Computed values

Calculations on SrGa2P2 [#194] with r2SCAN yield a magnetic moment of 0.00 μB per formula unit.
With r²SCANh, we obtain for NaAlTe2 [I4/mcm] a total magnetic moment of 0.00 μB/formula unit.
With HSEsol, we obtain for Sr2Zr7O16 [R-3] a magnetic moment of 0.00 μB per formula unit.
Calculations on Pb2TiTaO6 [#123] with PBEsol (remark: another spin order may be lower) yield a magnetic moment per formula unit of 0.55 μB.
Calculations on TaNi2B2 [I4/mmm] with r2SCAN (remark: the magnetic order is undecided) yield a magnetic moment of 0.00 μB per formula unit.
Calculations on ThTaMoO6 [#14] with r²SCAN+rVV10 yield a magnetic moment of 0.00 μB/formula unit.
Calculations on distorted-rutile NbO2 [#88] with r2SCAN yield a magnetic moment of 0.00 μB/formula unit.
Calculations on Co3Fe [#59] with PBEsol (remark: another spin order may be lower) yield a magnetic moment per formula unit of 7.08 μB.
With r2SCAN, we obtain for Pm2AuZn [P4/mmm] (remark: 4f moments left out) a net moment per formula unit of 0.00 μB.
With PBEsol, we obtain for Ti2Co [#139] (remark: doubtful: it relaxed to a cell whose proportions differ from the given one's by over 8%) a total magnetization of 0.21 μB per formula unit.
Calculations on MgCu4As2 [#166] with r2SCAN yield a total magnetization of 0.00 μB per formula unit.
Calculations on Cs2RbHgF5 [#65] with r2SCAN yield a total magnetic moment of 0.00 μB/formula unit.
Calculations on Co2FeSi [Fm-3m] with HSEsol yield a net moment of 6.0 μB/formula unit.
With r²SCAN+U+rVV10, we obtain for Mn2Pt5O12 [#2] a magnetic moment of 0.00 μB per formula unit.
With r2SCAN, we obtain for BaLaSc6Au8Ge8 [#143] a magnetic moment of 0.00 μB per formula unit.
With rev-vdW-DF2, we obtain for SrSn2Br6 [#12] a magnetic moment of 0.00 μB per formula unit.
Calculations on Ba2Ti3O8 [#12] with r²SCAN+U yield a total magnetic moment of 0.00 μB/formula unit.
With r2SCAN, we obtain for VMn6Ir6 [#65] (remark: the magnetic order is undecided) a magnetic moment per formula unit of 0.00 μB.
With optB86b-vdW, we obtain for PbHgBr4 [#12] a total spin moment per formula unit of 0.00 μB.
Calculations on YSc2Ti3B12 [P6mm] with r2SCAN yield a total magnetic moment of 0.00 μB per formula unit.
With PBEsol, we obtain for Th4CoPd14In [#12] (remark: the magnetic order is undecided) a total spin moment of 0.00 μB per formula unit.
With PBEsol, we obtain for shandite-type Ni3Tl2S2 a magnetic moment of 0.00 μB/formula unit.
With r2SCAN, we obtain for Ca2LaNi [Cmcm] a net moment m per formula unit of 0.46 μ_B.
Calculations on VSiO4 [#63] with r2SCAN yield a total magnetic moment of 0.00 μB per formula unit.
Calculations on Rb3Mg2NiF9 [#194] with r2SCAN (remark: another spin order may be lower) yield a total spin moment of 2.00 μB per formula unit.
With r²SCAN+rVV10, we obtain for TaOF3 [#71] a net moment of 0.00 μB/formula unit.
Calculations on InNbRuS5 [#141] with r²SCAN+rVV10 (remark: the magnetic order is undecided) yield a net moment per formula unit of 0.00 μB.
With HSE06, we obtain for Hg6Ga2Se9 [P-4n2] a magnetic moment of 0.00 μB per formula unit.
Calculations on CoCu5 [#65] with LDA (remark: another spin order may be lower) yield a magnetic moment per formula unit of 1.10 μB.
Calculations on BeB4S7 [#5] with r2SCAN yield a magnetic moment per formula unit of 0.00 μB.
With r²SCAN+U+rVV10, we obtain for Zn2MnI6 [P2/c] a net moment of 0.00 μB/formula unit.
Calculations on PbFeO(BO3) [Pnma] with vdW-DF3-opt2 (remark: in its own antiferromagnetic order) yield a total magnetic moment of 0.00 μB/formula unit.